Computed values

- CsCuKSb [Cmcm]: r2SCAN+rVV10 total spin moment 0.00 μB/formula unit
- CeIn₃Y₂ [P4/mmm]: DFT (PBEsol) (remark: another spin order may be lower) total spin moment 0.82 μB/formula unit
- InLiO₂ [Pna2₁]: r2SCAN meta-GGA total spin moment 0.00 μB/formula unit
- F₆MgMn [R-3]: r2SCAN+U total spin moment 3.00 μB/formula unit
- Co₃Ga₂Mn [P2/m]: DFT (PBEsol) (remark: another spin order may be lower) total spin moment 4.30 μB/formula unit
- CoCu₄Ni₃ [Cmm2]: r2SCAN+rVV10 (remark: another spin order may be lower) total spin moment 3.49 μB/formula unit
- rock salt CNb: RPBE total spin moment 0.00 μB/formula unit
- AlFePt₂ [P4/mmm]: r2SCAN meta-GGA total spin moment 0.00 μB/formula unit
- CeCoSi₂ [Cmcm]: rVV10 total spin moment 0.38 μB/formula unit
- Cu₂InSr [R-3m]: r2SCAN meta-GGA total spin moment 0.00 μB/formula unit
- FeLi₃NiO₈Sc₃ [R-3m]: r2SCAN+U total spin moment 2.00 μB/formula unit
- Fe₆InSi [P4/mmm]: DFT (PBEsol) (remark: another spin order may be lower) total spin moment 11.25 μB/formula unit
- CaSnI4 [P2/m]: HSE06 hybrid DFT total spin moment 0.00 μB/formula unit
- F₂I₂Os [Cmmm]: r2SCAN meta-GGA total spin moment 0.00 μB/formula unit
- CrMnTe2 [P-3m1]: DFT (PBEsol) total spin moment 7.12 μB/formula unit
- Ru2Co2PdNi3 [Pmm2]: PW91 (remark: another spin order may be lower) total spin moment 5.40 μB/formula unit
- MnO₈Tb₂V [I-4m2]: r2SCAN meta-GGA (remark: 4f moments left out; the magnetic order is undecided) total spin moment 2.00 μB/formula unit
- AuPt [P4/nmm]: r2SCAN meta-GGA total spin moment 0.00 μB/formula unit
- Hf3Nb4Pt [P4/mmm]: r2SCAN meta-GGA total spin moment 0.00 μB/formula unit
- Br₂Cl₂GaNa [Fmm2]: r2SCAN meta-GGA total spin moment 0.00 μB/formula unit
- S₃Sc₄Se [Cmmm]: r2SCAN meta-GGA total spin moment 0.00 μB/formula unit
- Cs₂N₂O₅ [Ima2]: r2SCAN+rVV10 total spin moment 0.00 μB/formula unit
- Mn3B4 [Immm]: LAK total spin moment 7.81 μB/formula unit
- Co19Ge12 [P1]: r2SCAN meta-GGA total spin moment 8.78 μB/formula unit